Simulation summary

* BiLaBa2O6 in C2/m, positive charge carriers (holes): HSE06+SOC Seebeck coefficient at 300 K and a carrier concentration of 1e+18 cm⁻³ 665 μV K⁻¹, Seebeck coefficient at 300 K and a carrier concentration of 1e+19 cm⁻³ 468 μV K⁻¹, Seebeck coefficient at 300 K and a carrier concentration of 1e+20 cm⁻³ 280 μV K⁻¹, Seebeck coefficient at 300 K and a carrier concentration of 1e+21 cm⁻³ 119 μV K⁻¹
* ZnCu2La3 in P4/mmm: r2SCAN first-neighbor distance r(La–Cu) 3.16 angstrom, first-neighbor distance r(La–Zn) 3.23 angstrom
* GaZnLiGeP2S2 in P-4: Boltzmann equation in r2SCAN off-diagonal share of the lattice thermal conductivity at 300 K from r2SCAN Boltzmann transport 1.66 %, r2SCAN average phonon linewidth-to-frequency ratio at 300 K 0.7 %
* Ca3SnH2 in Cmcm, electrons: HSE06+SOC (S²σ/τ)_max at T = 300 K 3.2 ×10¹⁰ W/(m K² s), (S²σ/τ)_max at T = 600 K 8.4 ×10¹⁰ W/(m K² s), (S²σ/τ)_max at T = 900 K 15 ×10¹⁰ W/(m K² s)
* 3C-SiC in F-43m, Sc incorporated on the Si sublattice: r2SCAN with HSE06 band edges (remark: further charges may be stable) no-phonon line energy for electron trapping by the defect in charge state 0 1.54 eV, Franck–Condon shift for electron capture at charge 0 0.38 eV, avg. phonon energy (e⁻ capture at q = 0) 78 meV, lower bound on the HR factor for electron capture at charge 0 4.9, classical barrier height Eb for radiationless electron capture at defect charge 0 0.89 eV, emission peak energy for radiative electron capture in charge state 0 1.16 eV
* Rh8YP2 in C2/m: r2SCAN resistivity–mean free path product along the worst axis 26.0 ×10⁻¹⁶ Ω m²
* orthorhombic BaTiO3(100) grown on tetragonal ZrO2(001): r2SCAN+rVV10 work per unit area to separate the interface into two free surfaces 1.55 J m⁻², minimum interfacial distance 1.92 angstrom, interface dipole -0.48 eV
* Nb5Ba2HO9 in P4/mmm: r2SCAN mass density 6.83 g/cm3, crystal binding energy relative to isolated atoms 6.44 eV atom⁻¹, N(EF) 0.165 per eV per atom
* C11H16ClNO2 in P-1: r2SCAN+rVV10 shifted to the HSE06 gap RI (long-wavelength limit) 1.69, electronic dielectric constant 2.86, 589 nm refractive index 1.72, Δn (long-wavelength limit) 0.219, birefringence value (Δn) at λ = 589 nm 0.246, Abbe no. 29
* Co2TaAs3 in P-6: r2SCAN+rVV10 (remark: the magnetic order is undecided) largest local moment 0.54 μB, magnetic polarization J 0.00 T, abs(P(EF)) 0.00 %, energy by which FM order is favored over the best competing order -1 meV per magnetic atom
* VTi5C3 in C2/m: r2SCAN atomic volume 12.9 A^3/atom
* Ca3Y3MnSe8 in R-3m: r2SCAN+rVV10 average Ca Bader charge 1.47 e, average Y Bader charge 1.90 e, average Mn Bader charge 1.18 e, average Se Bader charge -1.41 e